{"formula": "monoclinic CaCuCrTe3", "sg": "P21/m, no. 11", "xc": "r2SCAN+rVV10", "bulk over shear modulus": 2.04, "longitudinal sound speed [km/s]": 3.62, "transverse sound speed [km/s]": 1.97, "mean sound speed [km/s]": 2.20, "Debye temperature [K]": 224, "minimum lattice thermal conductivity [W/(m K)]": 0.49}
{"formula": "orthorhombic NaPt3O6", "sg": "Cmmm, no. 65", "xc": "r²SCAN", "net spin moment (with spin-orbit coupling) [μB per formula unit]": 0.70}
{"formula": "Ta9Os8AuSn3Sb6", "sg": "P31m", "xc": "r²SCAN", "density [g/cm³]": 13.65, "energy above competing phases [meV/atom]": 27, "cohesive energy [eV/atom]": 6.40}
{"formula": "monoclinic LuScGa4S8", "sg": "C2/m, no. 12", "xc": "HSE", "volume [Å³ per atom]": 20.7}
{"formula": "CaHfTi2O7", "sg": "P-1", "xc": "r²SCAN", "formation energy [eV per atom]": -3.52}
{"formula": "Y2ZnO4", "sg": "C2/m", "xc": "r2SCANh", "formation energy [eV per atom]": -3.19}
{"formula": "Sb2Te3", "sg": "P21/m", "xc": "MACE-MPA-0 (machine-learned potential)", "lowest optical phonon at the zone centre (negative if imaginary) [cm⁻¹]": 27.71}
{"formula": "orthorhombic BaAgZn2Ga", "sg": "Imm2, no. 44", "xc": "r²SCAN", "elastic constant (C44) [GPa]": 21.5, "elastic constant (C55) [GPa]": 23.3, "elastic constant (C66) [GPa]": 9.3}
{"formula": "cubic TaPtAl", "sg": "F-43m, no. 216", "case": "(100) slab, top layer TaAl, then Pt, from the bulk band edges", "xc": "HSE", "surface ionization energy [eV]": 4.86}
{"formula": "orthorhombic Zn2AlO2N", "sg": "Cmc21, no. 36", "case": "C_{O}", "xc": "r2SCAN with HSE06 band edges", "remark": "further charges may be stable", "zero phonon line (electron capture at charge +3) [eV]": 1.72, "relaxation energy (electron capture at charge +3) [eV]": 0.99, "mean phonon energy (electron capture at charge +3) [meV]": 79}
{"formula": "tetragonal Rb2PdH4", "sg": "I4/mmm, no. 139", "case": "(100) slab, film 6.0 angstroms in thickness", "xc": "r²SCAN", "surface ionization energy [eV]": 4.58}
{"formula": "film of Na(110) on Hf-terminated SrHfO3(101)", "xc": "r2SCAN+rVV10", "remark": "this method failed a lab check: a work of adhesion's change between two substrates", "work of separation [J/m²]": 0.82, "work of adhesion (at most twice the metal's surface energy) [J/m²]": 0.53, "contact angle [degrees]": 0}
{"formula": "CaLa5Ga6", "sg": "Cmmm", "xc": "r²SCAN", "formation energy [eV per atom]": -0.60}
{"formula": "orthorhombic Sc4AsS3", "sg": "Cmmm, no. 65", "xc": "r²SCAN", "electrons per atom (filled shells, Sc 3d)": 1.9, "band centre from the Fermi level (filled shells, Sc 3d) [eV]": -3.57, "electrons per atom (filled shells, As 4s)": 1.5, "band centre from the Fermi level (filled shells, As 4s) [eV]": -11.84, "electrons per atom (filled shells, As 4p)": 4.1, "band centre from the Fermi level (filled shells, As 4p) [eV]": -3.57}
{"formula": "monoclinic Na2Zn2O3", "sg": "P21/c, no. 14", "case": "(010) slab, top layer Na, then Zn, from the bulk band edges", "xc": "r²SCAN", "surface electron affinity [eV]": 2.40}
{"formula": "orthorhombic InAlSe3", "sg": "Cmc21, no. 36", "xc": "r2SCAN+rVV10", "formation energy [eV per atom]": -0.84}
{"formula": "hexagonal NaBeSb", "sg": "P63/mmc, no. 194", "xc": "r²SCAN", "mean Bader basin volume (Na) [Å³]": 10.3, "mean Bader basin volume (Be) [Å³]": 4.3, "mean Bader basin volume (Sb) [Å³]": 54.8}
{"formula": "orthorhombic HfZnSi", "sg": "Pnma, no. 62", "xc": "r²SCAN", "states at Fermi level with spin-orbit coupling [per eV per atom]": 0.14, "cohesive energy with spin-orbit coupling [eV/atom]": 4.55}
{"formula": "Pb2HgS2Se", "sg": "P-3m1", "xc": "GGA-PBEsol", "lowest optical phonon at the zone centre (negative if imaginary) [cm⁻¹]": 46.54}
{"formula": "hexagonal Hf6IrSb2", "sg": "P-62m, no. 189", "xc": "r²SCAN", "reflectance (450 nm) [%]": 51, "reflectance (550 nm) [%]": 52, "reflectance (633 nm) [%]": 56, "reflectance (650 nm) [%]": 56}
{"formula": "tetragonal Ba3Sc2O5Se", "sg": "P4/mmm, no. 123", "xc": "r²SCAN", "bulk modulus [GPa]": 85}
{"formula": "LiMgBi", "sg": "R-3m", "xc": "r²SCAN", "remark": "without LO-TO splitting", "highest zone-center phonon frequency [cm⁻¹]": 295}
{"formula": "AgZn2GaS4", "sg": "I-42m", "case": "(100) surface, 8.2 Å film", "xc": "HSE", "surface electron affinity [eV]": 4.31}
{"formula": "LiCa2C3H", "sg": "P4/mbm", "xc": "HSE", "calculated least direct gap [eV]": 2.35, "calculated band gap with spin-orbit coupling [eV]": 1.99}